{"formula": "Cu4O4F", "sg": "C2/c", "xc": "DFT (r2SCAN)", "volume of the conventional unit cell [Å³]": 404.3, "number of formula units Z": 4}
{"formula": "Sr3Cu2O4", "sg": "R-3m, #166", "xc": "DFT (r2SCAN)", "volume of the conventional unit cell (hexagonal axes, 27 atoms) [Å³]": 392.0}
{"formula": "NpNi2Si2", "sg": "I4/mmm", "xc": "DFT (PBEsol)", "volume of the conventional unit cell (10 atoms) [Å³]": 143.9}
{"formula": "SrMnIrP2", "sg": "I-4m2, #119", "xc": "MACE-MPA-0 (machine-learned potential)", "volume of the conventional unit cell (Z = 2) [Å³]": 181.3, "volume per atom [Å³]": 18.13}
{"formula": "Ag2Au8In3", "sg": "C2/m, #12", "xc": "DFT (r2SCAN)", "volume of the conventional unit cell [Å³]": 497.9, "number of formula units Z": 2, "volume per atom [Å³]": 19.15}
{"formula": "ordered Mo0.75W0.25O3", "sg": "P1, #1", "xc": "hybrid DFT (HSE06)", "volume of the conventional unit cell [Å³]": 220.0, "number of atoms in the cell": 16}
{"formula": "SnP3", "sg": "R-3m", "xc": "DFT (PBEsol)", "volume of the conventional unit cell (hexagonal axes) [Å³]": 485.8, "number of atoms in the cell": 24}
{"formula": "Sr2CP2Cl2", "sg": "C2/m, #12", "xc": "PW91", "volume of the conventional unit cell [Å³]": 384.6, "number of atoms in the cell": 14}
{"formula": "BaGaSbF", "sg": "P4/nmm, #129", "xc": "DFT (r2SCAN)", "volume of the conventional unit cell (8 atoms) [Å³]": 199.0, "volume per atom [Å³]": 24.88}
{"formula": "PtCuTe2", "sg": "P4/mmm, #123", "xc": "DFT (PBEsol)", "volume of the conventional unit cell [Å³]": 82.25, "number of atoms in the cell": 4}
{"formula": "Mg2Cd2HgSe5", "sg": "C2, #5", "xc": "r²SCAN+D3(BJ)-ATM", "volume of the conventional unit cell [Å³]": 550.8, "number of formula units Z": 2}
{"formula": "ordered In0.75Al0.25P0.5As0.5", "sg": "P3m1, #156", "xc": "GFN1-xTB (tight binding)", "volume of the conventional unit cell (8 atoms) [Å³]": 203.1}
{"formula": "bismuth sesquioxide", "sg": "R-3c, #167", "xc": "DFT (r2SCAN)", "volume of the conventional unit cell (hexagonal axes) [Å³]": 484.8, "number of atoms in the cell": 30}
{"formula": "Sr3Cu2S2F4", "sg": "R-3m, #166", "xc": "DFT (r2SCAN)", "volume of the conventional unit cell (hexagonal axes) [Å³]": 570.2, "number of formula units Z": 3}
{"formula": "Gadox (gadolinium oxysulphide)", "xc": "CHGNet 0.3.0 (machine-learned potential)", "volume of the conventional unit cell (Z = 1) [Å³]": 86.96, "volume per atom [Å³]": 17.39}
{"formula": "RhSiP", "sg": "Pmn2_1, #31", "xc": "DFT (r2SCAN)", "volume of the conventional unit cell [Å³]": 89.82, "number of atoms in the cell": 6, "volume per atom [Å³]": 14.97}
{"formula": "SiSbSe3", "sg": "R-3, #148", "xc": "optB86b-vdW", "volume of the conventional unit cell (hexagonal axes, 30 atoms) [Å³]": 790.2, "volume per atom [Å³]": 26.34}
{"formula": "Ga3Al3Sb4As2", "sg": "Pmm2, #25", "xc": "DFT (PBEsol)", "volume of the conventional unit cell [Å³]": 321.1, "number of formula units Z": 1}
{"formula": "Ag6AlBi", "sg": "Pmm2, #25", "xc": "CHGNet 0.3.0 (machine-learned potential)", "volume of the conventional unit cell (Z = 1) [Å³]": 155.9}
{"formula": "BaSrLaBiO6", "sg": "P-1, #2", "xc": "DFT (r2SCAN)", "volume of the conventional unit cell (20 atoms) [Å³]": 330.2, "volume per atom [Å³]": 16.51}
{"formula": "purple gold (AuAl2)", "xc": "PET-OMat-S (machine-learned potential)", "volume of the conventional unit cell [Å³]": 221.5, "number of atoms in the cell": 12, "volume per atom [Å³]": 18.45}
{"formula": "CaCoPt5Sb", "sg": "P4/mmm", "xc": "DFT (r2SCAN)", "volume of the conventional unit cell [Å³]": 129.9, "number of formula units Z": 1}
{"formula": "Li2HgGeS3Se", "sg": "Cm, #8", "xc": "DFT (PBEsol)", "volume of the conventional unit cell (16 atoms) [Å³]": 350.1}
{"formula": "Li4Mn3V3W2O16", "sg": "Cm", "xc": "r²SCAN+U", "volume of the conventional unit cell (Z = 2) [Å³]": 603.7}
{"formula": "WSiGe", "sg": "P3_212, #153", "xc": "SevenNet-l3i5 (machine-learned potential)", "volume of the conventional unit cell (9 atoms) [Å³]": 129.7}
{"formula": "HfTa2O6", "sg": "P-3m1, #164", "xc": "DFT (PBEsol)", "volume of the conventional unit cell (Z = 1) [Å³]": 91.19}
{"formula": "NaKHgTe", "sg": "F-43m", "xc": "AM05", "volume of the conventional unit cell (16 atoms) [Å³]": 487.2}
{"formula": "Mg2CdH6", "sg": "Fm-3m, #225", "xc": "DFT-LDA", "volume of the conventional unit cell [Å³]": 314.3, "number of formula units Z": 4, "volume per atom [Å³]": 8.731}
{"formula": "ordered AlP0.25As0.5Sb0.25", "sg": "Pmm2, #25", "xc": "rSCAN", "volume of the conventional unit cell (8 atoms) [Å³]": 189.6}
{"formula": "CaSnP2Se6", "sg": "P1", "xc": "DFT (r2SCAN)", "volume of the conventional unit cell (20 atoms) [Å³]": 517.4}
{"formula": "MnPtCuZn", "sg": "F-43m, #216", "xc": "DFT (r2SCAN)", "volume of the conventional unit cell (Z = 4) [Å³]": 218.6}
{"formula": "MnP-type nickel monosilicide", "sg": "Pnma, #62", "xc": "DFT (PBE)", "volume of the conventional unit cell (8 atoms) [Å³]": 97.46}